First-principles data

Pd2Sn4Sb (space group R-3m, No. 166) by DFT-r2SCAN -> shear elastic modulus 17.2 GPa, Young's modulus 48.0 GPa, transverse contraction ratio 0.40, density ρ 7.96 g/cc, bulk modulus −V(∂P/∂V) 77.7 GPa, universal anisotropy factor AU 0.24
LiNbOsPb (space group F-43m, No. 216) by DFT-r2SCAN -> volume per atom 16.5 Å³ per atom
Sr2Mg5Zn12 (space group R-3m, No. 166) by DFT-r2SCAN -> optical dielectric constant (real part, 633 nm) -20, Im(ε) at 633 nm 20
La2BCl (space group R-3m, No. 166) by MACE-MPA-0 (machine-learned potential) -> lowest ω_opt(Γ) (< 0 if imaginary) 79.07 cm-1
InGaWO6 (space group P-31c, No. 163), at 600 K by DFT-r2SCAN -> ω at 50% κph accumulation (100 nm grains) 68 cm-1, ω at 90% κph accumulation (100 nm grains) 236 cm-1
Al4SiO8 (space group C2/m, No. 12), O vacancy (V_O), site 4i at 0.36 0 0.54 by r2SCAN with HSE06 band edges (remark: further charges may be stable) -> transition level ε(2+/0) measured from the VBM 3.63 eV, transition level ε(2+/0) measured down from the CBM 3.00 eV
W3Si2 (space group P4/mbm, No. 127), +2% biaxial strain in the (001) plane, other dimensions held by DFT-HSE06 -> density of states within about 0.2 eV of the Fermi energy 0.377 states/eV per atom, elastic strain energy 20.78 meV/atom, mean in-plane stress σ∥ (positive = tensile) 11.24 GPa
barium manganese fluoride (BaMnF4) (space group Cmc21, No. 36) by PBEsol+U -> band center of the strongest IR absorption 193 cm-1, IIR of the strongest band 321 km/mol, total IR intensity 1438 km/mol, ωLO,max 459 cm-1
palladium dinitrate (Pd(NO3)2) (space group P21/c, No. 14), (001) slab, O-terminated, with O beneath by r2SCAN+rVV10 -> surface energy per unit area 0.35 J/m2
B2Te2O9 (space group P2/c, No. 13) by DFT-HSE06 -> magnetic moment 0.00 μB/atom
Ba2ZnSb2 (space group Ibam, No. 72), Sb-on-Zn antisite defect (Sb_Zn) by r2SCAN+rVV10 with HSE06 band edges (remark: further charges may be stable) -> zero-phonon line for electron capture in charge state +1 0.51 eV, relaxation energy E_rel (electron capture, initial charge +1) 0.63 eV
Pm(SeO3)Cl (space group Pnma, No. 62) by DFT-r2SCAN (remark: 4f levels left out) -> computed electronic band gap 5.02 eV
amorphous Ta0.66Nb0.18Zr0.11La0.05O2.4 by r2SCAN+rVV10 (remark: a learned potential made the glass) -> harmonic phonon specific heat at 100 K 0.141 J/(g K), harmonic phonon specific heat at 150 K 0.207 J/(g K), harmonic phonon specific heat at 200 K 0.259 J/(g K), harmonic phonon specific heat at 250 K 0.298 J/(g K), harmonic phonon specific heat at 300 K 0.328 J/(g K), harmonic phonon specific heat at 400 K 0.366 J/(g K)
SrInAs (space group Pnma, No. 62) by r2SCAN+rVV10 -> centroid of the Sr-projected phonon DOS 99 cm-1, centroid of the In-projected phonon DOS 113 cm-1, centroid of the As-projected phonon DOS 130 cm-1
sodium manganese trifluoride (NaMnF3) (space group Pnma, No. 62) by rVV10 -> local spin moment on Mn 4.12 μ_B
InGaI6 (space group C2) by HSE06+D3(BJ) -> computed Eg (direct) 2.096 eV, reciprocal of the direction-averaged inverse hole effective mass 0.971 m0, isotropic shear modulus μ (Hill approximation) 10.15 GPa, modulus of elasticity (Hill average) 25.52 GPa, ν (Hill average) 0.257
Rb2TcI4Cl2 (space group C2/m, No. 12) by r2SCAN+rVV10 shifted to the HSE06 gap -> computed onset–gap separation (E_onset − E_gap) 0.27 eV, photon energy hν at the 10 per micron onset of direct absorption 2.36 eV, 589 nm absorption coefficient due to k-conserving transitions 0.22 per μm, limiting efficiency of a 0.5-micrometre-thick solar cell based on the direct absorption spectrum 16.9 %
C10H9NO5S (space group P-1, No. 2) by r2SCAN+rVV10 -> C 2p orbital occupancy per atom 2.7, C 2p-band center vs. VBM (occupied states) -4.50 eV, H 1s orbital occupancy per atom 0.7, H 1s-band center vs. VBM (occupied states) -5.04 eV, O 2p orbital occupancy per atom 4.6, O 2p-band center vs. VBM (occupied states) -3.07 eV
MgPdSn (space group Pnma) by DFT-r2SCAN -> average Bader charge of Mg 1.58 e, average Bader charge of Pd -1.22 e, average Bader charge of Sn -0.36 e
BaB4Se7 (space group Pmn21, No. 31), at 300 K by DFT-r2SCAN -> lattice thermal conductivity (kL) 3.5 W/m·K, lattice thermal conductivity κl in the absence of isotopic disorder 3.7 W/m·K, lattice thermal conductivity κL for 100 nm grains 2.3 W/m·K, lattice component of thermal diffusivity 2.0 mm²/s, CV 1.71 MJ/(m³ K), heat-capacity-weighted relative anharmonic linewidth (% of phonon frequency) 0.85
LiCdNbO4 (space group Cmcm, No. 63) by DFT-r2SCAN -> EFG Vzz (Nb) 6.56 ×10²¹ V/m², electric field gradient asymmetry η at the niobium nucleus 0.36, unsigned quadrupole coupling constant (QCC) of Nb 50.8 MHz, highest Nb NQR frequency 8.37 MHz
W2Ru (space group P4/mmm, No. 123) by r2SCAN+SOC -> density of states within about 0.2 eV of the Fermi energy 1.118 states/eV per atom
Rb3AgTe2 (space group R-3c, No. 167) by r2SCAN+rVV10 shifted to the HSE06 gap -> long-wavelength refractive index 1.99, electronic dielectric constant 3.94, n(589 nm) 2.12, long-wavelength Δn 0.269, birefringence at a wavelength of 589 nm 0.351, Abbe coefficient 9.3
PbZrO4 (space group I41/a) by DFT-HSE06 -> computed Eg^dir 2.97 eV, computed band gap including spin-orbit coupling 3.00 eV
Rb2NaCmF6 (space group I4/m, No. 87) by DFT-HSE06 -> computed Eg^dir 6.09 eV, computed band gap including spin-orbit coupling 5.31 eV
PrPd2As2 (space group I4/mmm, No. 139) by DFT-r2SCAN -> average Bader charge of Pr 1.64 e, average Bader charge of Pd -0.35 e, average Bader charge of As -0.47 e
Lu5Sn3 (space group P63/mcm) by revPBE -> E_f -0.63 eV per atom
gamma-germanium(IV) nitride (space group Fd-3m, No. 227), +1% uniaxial strain along [001] by DFT-PBEsol -> lowest ω_opt(Γ) (< 0 if imaginary) 145.8 cm-1
LaHF2 (space group R3m) by PET-MAD-S 1.6+D3(BJ) (machine-learned potential) (remark: doubtful: it relaxed to a cell whose proportions differ from the given one's by over 8%) -> lowest ω_opt(Γ) (< 0 if imaginary) 164.9 cm-1
HoNiPb5 (space group Cm, No. 8) by DFT-r2SCAN (remark: 4f moments left out) -> magnetic moment 0.00 μB/atom
LaIr3Ga2 (space group P6/mmm) by DFT-r2SCAN -> Drude plasma energy ħΩ_p 5.44 eV, rms Fermi velocity ⟨v_F²⟩^(1/2) 5.75 ×10⁵ m/s, ρ0 × λ 11.2 ×10⁻¹⁶ Ω m², minimum plasma energy ħω_p 3.44 eV, largest principal plasma frequency 8.06 eV, ρλ product along the best axis 5.77 ×10⁻¹⁶ Ω m²
dolomite-type SrSn(BO3)2, electrons as charge carriers by HSE06+SOC -> S (900 K, doping 1e+18 cm⁻³) -593 μV K⁻¹, S (900 K, doping 1e+19 cm⁻³) -396 μV K⁻¹, S (900 K, doping 1e+20 cm⁻³) -209 μV K⁻¹, S (900 K, doping 1e+21 cm⁻³) -76 μV K⁻¹